Computed values

r2SCAN+rVV10 gives Pm-3m TbHg(100) on R3c LiNbO3(11-20) a minimum interfacial distance of 2.17 Å and an interfacial dipole energy of -0.395 eV.
r2SCAN+rVV10 gives a film of Ni2Ge(001) (Pnma) on InGaSb2(112) (P-4m2) [zincblende (110)] a minimum interfacial distance of 2.36 Å and an interfacial dipole energy of 0.49 eV.
r2SCAN+rVV10 predicts that Fm-3m DyH2(111) on C2/c Nb2O5(001) has a minimum interfacial distance of 2.09 Å and an interfacial dipole energy of -2.18 eV.
r2SCAN+rVV10 gives a film of LaBi(100) (Fm-3m) on ScPtSb(110) (F-43m) a minimum interfacial distance of 2.93 Å and an interfacial dipole energy of -0.343 eV.
r2SCAN+rVV10 predicts that a film of C(100) (Fd-3m) on Si3Ge(110) (P-4m2) [diamond structure (100)] has a minimum interfacial distance of 1.85 Å.
r2SCAN+rVV10 gives a film of WSi2(101) (I4/mmm) on BaBiO3(010) (C2/m) a minimum interfacial distance of 1.64 Å and an interfacial dipole energy of 0.592 eV.
r2SCAN+rVV10 predicts that a film of W(110) (Im-3m) on HfZrO4(101) (P-1) [baddeleyite (-101)], fit 3 has a minimum interfacial distance of 1.90 Å and an interfacial dipole energy of 1.19 eV.
r2SCAN+rVV10 predicts that a film of InGaSb2(001) (P-4m2) [zincblende (100)] on ZnTe(100) (F-43m), fit 2 has a minimum distance across the interface of 2.57 Å.
r2SCAN+rVV10 gives P21/m Pt6Si5(001) on Pnma MoO3(100) a minimum interfacial distance of 1.63 Å and an interfacial dipole energy of -1.53 eV.
r2SCAN+rVV10 gives a film of ZrNi3(0001) (P63/mmc) on La2O3(0001) (P-3m1) a minimum interfacial distance of 2.00 Å and an interfacial dipole energy of 1.92 eV.
r2SCAN+rVV10 predicts that a film of ZrB2(0001) (P6/mmm) on Bi2OS2(001) (P4/nmm) has a minimum interfacial distance of 2.52 Å.
r2SCAN+rVV10 predicts that Fm-3m ZrN(100) on Fm-3m NaF(100), fit 2 has a minimum interfacial distance of 2.71 Å and an interfacial dipole energy of 1.25 eV.
r2SCAN+rVV10 predicts that a film of TaRu(101) (P4/mmm) on Cu2SiSe3(010) (Cc) has a minimum interfacial distance of 2.37 Å and an interfacial dipole energy of 0.122 eV.
r2SCAN+rVV10 gives a film of YSi(010) (Cmcm) on Ca3BN3(100) (P4/mmm) a minimum interfacial distance of 2.18 Å and an interfacial dipole energy of 1.16 eV.
r2SCAN+rVV10 predicts that a film of Sr(0001) (P63/mmc) on Sr4As2O(101) (I4/mmm) has a minimum interfacial distance of 3.15 Å and an interfacial dipole energy of 1.59 eV.
r2SCAN+rVV10 gives a film of Ti2O(01-11) (P-3m1) on AlInN2(100) (Pmc21) [wurtzite (11-20)] a minimum interfacial distance of 1.87 Å and an interfacial dipole energy of 0.04 eV.
r2SCAN+rVV10 gives a film of VH2(111) (Fm-3m) on PoO2(111) (Fm-3m) a minimum interfacial distance of 2.00 Å.
r2SCAN+rVV10 gives a film of HfN(100) (Fm-3m) on MgO(100) (Fm-3m) a minimum interfacial distance of 2.36 Å and an interfacial dipole energy of 0.75 eV.
r2SCAN+rVV10 gives a film of Ti3AlC2(0001) (P63/mmc) on MgGeN2(120) (Pna21) a minimum interfacial distance of 1.94 Å and an interfacial dipole energy of 1.32 eV.
r2SCAN+rVV10 predicts that I41/amd Sn(110) on P3121 AlPO4(0001) has a minimum interfacial distance of 2.12 Å and an interfacial dipole energy of 0.0197 eV.
r2SCAN+rVV10 predicts that a film of AlP(100) (F-43m) on Cu2ZnSnS4(100) (I-4) has a minimum interfacial distance of 2.23 Å.
r2SCAN+rVV10 predicts that a film of LaMg(111) (Pm-3m) on HfO2(111) (Fm-3m) has a minimum interfacial distance of 2.02 Å and an interfacial dipole energy of -0.130 eV.
r2SCAN+rVV10 predicts that a film of TaB2(0001) (P6/mmm) on In6WO12(0001) (R-3) has a minimum interfacial distance of 2.02 Å and an interfacial dipole energy of 0.34 eV.
r2SCAN+rVV10 predicts that a film of In(001) (I4/mmm) on MgO(100) (Fm-3m) has a minimum interfacial distance of 2.89 Å and an interfacial dipole energy of 0.719 eV.